formula & space group & method & stiffness coefficient c45 [GPa] & stiffness coefficient c46 [GPa] & stiffness coefficient c56 [GPa] \\
\hline
triclinic C18H32Cl2CoN12O4 & P-1, #2 & r2SCAN+rVV10 & -1.0 & -0.5 & 1.0 \\